r2SCAN+rVV10 run on Im-3m Ta(100) on R-3c InF3(11-20) finished: shortest interatomic distance across the interface = 2.04 angstrom, interfacial dipole energy = -2.46 eV